First-principles data

Compound  Symmetry  Theory  Result
Hg5Mg3S6Se2  P3m1, No. 156  PBEsol  unit cell volume 402.8 Å³; number of formula units Z 1
BiBa2As5  Cm, No. 8  MACE-MPA-0 (machine-learned potential)  unit cell volume 477.7 Å³; number of formula units Z 2
cubic Cs3Sb  Fm-3m, No. 225  PBE  unit cell volume (Z = 4) 814.1 Å³
TaCs2ClF6  C2/m, No. 12  r2SCAN  unit cell volume (20 atoms) 454.0 Å³; volume per atom 22.70 Å³
Fe3ScB2  P6/mmm, No. 191  PBEsol  unit cell volume 61.54 Å³; number of formula units Z 1
ReMo3Se8  Pmm2, No. 25  PBE+D3(BJ)  unit cell volume (Z = 1) 234.6 Å³
VCr3B2  Fmm2  HSE06  unit cell volume 224.4 Å³; number of atoms in the cell 24; volume per atom 9.350 Å³
Pd4PtRh  C2/m, No. 12  PET-MAD-S 1.6 (machine-learned potential)  unit cell volume 356.6 Å³; number of atoms in the cell 24; volume per atom 14.86 Å³
GaNi2Zn  P4/mmm, No. 123  TM  unit cell volume 46.67 Å³; number of atoms in the cell 4
GaZn4Pt5Ba6K2CsC12  P-6m2, No. 187  r²SCAN+rVV10  unit cell volume (Z = 1) 695.3 Å³
AuZrGe2  P4/mmm, No. 123  optB88-vdW  unit cell volume (4 atoms) 74.73 Å³
PtPd2  P-3m1, No. 164  r2SCAN  unit cell volume (3 atoms) 45.18 Å³